## ordered InTe0.25Se0.5S0.25 (Pm, no. 6)
rVV10 results
average volume per atom: 31.7 A^3/atom

## γ-silicon nitride (Fd-3m, no. 227), (311)-oriented surface
r2SCAN+rVV10 results
surface formation energy: 3.26 J/m2
experiment: Si3N4 (phase not stated): mean surface energy = 1.8 J/m² (clean powder)

## Li8Nb2O9 (P-1), Cl on O's site, site 2i at 0.42 0.36 0.06
HSE06 results
remark: further charges may be stable
(+/0) level relative to the valence band maximum: 4.21 eV
donor ionization energy (+/0): 0.73 eV

## ordered In0.5Ga0.25Al0.25As (P-4m2, no. 115)
PET-OMAD-S (machine-learned potential) results
E_f: -0.27 eV per atom

## Mg2BaSb2 (I4/mmm, no. 139), (101)-oriented surface, Sb-terminated, with Mg beneath, from the bulk band edges
HSE06 results
E_vac − E_CBM: 3.93 eV

## GaAs(100) [F-43m]/InGaP2(001) [P-4m2] [zincblende (100)] interface, coincidence cell 4
r2SCAN+rVV10 with dielectric-dependent hybrid r2SCAN band edges results
remark: not checked against measurements
valence band offset of GaAs with respect to InGaP2: 0.36 eV
conduction band offset of GaAs with respect to InGaP2: -0.19 eV
experiment: the interface of GaAs with Ga0.5In0.5P: conduction band offset = 0.1 eV (Ga0.5In0.5P's edge is the higher, film, random alloy, type I, approximate, high-pressure photoluminescence); the interface of In0.5Ga0.5P with GaAs: valence band offset = 0.24 eV (in size, capacitance profiling)

## Sr6ZrO8 (Fm-3m), electrons
HSE06 + spin-orbit coupling results
S (900 K, doping 1e+18 cm⁻³): -673 uV/K
S (900 K, doping 1e+19 cm⁻³): -476 uV/K
S (900 K, doping 1e+20 cm⁻³): -290 uV/K
S (900 K, doping 1e+21 cm⁻³): -135 uV/K

## Ru2BaC2 (I4/mmm, no. 139)
MS1 results
average volume per atom: 16.4 A^3/atom